First-principles data

LiAsO2 [P3m1]; SevenNet-0+D3(BJ) (machine-learned potential); volume of the conventional unit cell: 50.71 Å³; number of atoms in the cell: 4
PdReV₃Tb₉ [Pm, #6]; DFT-PBE; volume of the conventional unit cell: 701.7 Å³; number of formula units Z: 2